DFT results

rhombohedral Mg3Cu8Ga intermetallic (R3m) | r2SCAN | Drude plasma frequency: 6.04 eV | root-mean-square Fermi velocity: 7.07 ×10⁵ m/s | ρλ: 10.6 ×10⁻¹⁶ Ω m² | minimum plasma frequency: 5.77 eV | Drude plasma energy (maximum over directions): 6.55 eV | ρλ product along the best axis: 9.12 ×10⁻¹⁶ Ω m²
orthorhombic MgPd14Au intermetallic (Amm2) | r2SCAN | density of states at the Fermi energy: 1.09 per eV per atom